PBEsol predicts that Cd₃Zn₂SSe₄ [R3m, #160] has an effective mass of electrons of 0.07 m0.

r2SCAN gives SrMg2MoN4 [Pmn21] an E_above_hull of 25 meV per atom, a cohesive energy of 4.77 eV per atom and a crystal density of 4.09 g/cc.

r²SCAN+rVV10 shifted to the HSE06 gap predicts that Ba₂Si₂Te₅ [Pna2₁, #33] has a calculated optical absorption onset relative to E_g of 0.25 eV, an E_onset (direct absorption, α = 10/μm) of 2.37 eV, a 589 nm absorption coefficient due to k-conserving transitions of 0.35 per μm and an ideal solar conversion efficiency of a 0.5 micron thick PV cell without phonon-assisted absorption of 17.4 %.

r2SCAN gives NbV₂C [Cmcm, #63] a worst-axis ρ_0λ of 14.2 ×10⁻¹⁶ Ω m².

r2SCAN predicts that Ti6AlBi2 [P-62m] has a calculated band gap of 0.00 eV.

r²SCAN with HSE06's shift gives GeSbSeS glass (atomic ratio Ge:Sb:Se:S = 22:20:19:39) (remark: a learned potential made the glass; this method failed a lab check: Tauc gap, between like materials) a calculated optical band gap (Tauc) of 1.543 eV.

r²SCAN+rVV10 predicts that Tl₂Ac₂HfS₆ [C2/m, #12] has an average partial charge on thallium by Bader partitioning of 0.61 e, an average partial charge on actinium by Bader partitioning of 2.06 e, an average partial charge on hafnium by Bader partitioning of 2.26 e and an average partial charge on sulfur by Bader partitioning of -1.27 e.

r²SCAN+rVV10 gives K₃AgTe₄ [Immm, #71] an E_f of -0.72 eV per atom.